{"formula": "CsGdZnO3", "sg": "Cmcm", "xc": "r2SCAN", "average partial charge on cesium by Bader partitioning [e]": 0.84, "average partial charge on gadolinium by Bader partitioning [e]": 2.10, "average partial charge on zinc by Bader partitioning [e]": 1.15, "average partial charge on oxygen by Bader partitioning [e]": -1.36}
{"formula": "ordered CaAu2In0.5Al1.5", "sg": "P-4m2", "xc": "r2SCAN", "average partial charge on calcium by Bader partitioning [e]": 1.46, "average partial charge on gold by Bader partitioning [e]": -1.98, "average partial charge on indium by Bader partitioning [e]": 0.32, "average partial charge on aluminum by Bader partitioning [e]": 1.56}
{"formula": "Ti6Ga2C", "sg": "P-62m", "xc": "r2SCAN", "average partial charge on titanium by Bader partitioning [e]": 0.93, "average partial charge on gallium by Bader partitioning [e]": -1.70, "average partial charge on carbon by Bader partitioning [e]": -2.16}
{"formula": "CePd2P2", "sg": "I4/mmm", "xc": "r2SCAN", "average partial charge on cerium by Bader partitioning [e]": 1.60, "average partial charge on palladium by Bader partitioning [e]": -0.24, "average partial charge on phosphorus by Bader partitioning [e]": -0.56}
{"formula": "BiSnF5", "sg": "Cm", "xc": "r2SCAN", "average partial charge on bismuth by Bader partitioning [e]": 2.27, "average partial charge on tin by Bader partitioning [e]": 1.63, "average partial charge on fluorine by Bader partitioning [e]": -0.78}
{"formula": "Ni3Ir", "sg": "Imm2", "xc": "r2SCAN", "average partial charge on nickel by Bader partitioning [e]": 0.15, "average partial charge on iridium by Bader partitioning [e]": -0.46}
{"formula": "FeCu3S4", "sg": "I-42m", "xc": "r2SCAN", "average partial charge on copper by Bader partitioning [e]": 0.64, "average partial charge on iron by Bader partitioning [e]": 1.17, "average partial charge on sulfur by Bader partitioning [e]": -0.77}
{"formula": "Rh3CaSi7", "sg": "R-3c", "xc": "r2SCAN", "average partial charge on calcium by Bader partitioning [e]": 1.37, "average partial charge on rhodium by Bader partitioning [e]": -1.19, "average partial charge on silicon by Bader partitioning [e]": 0.31}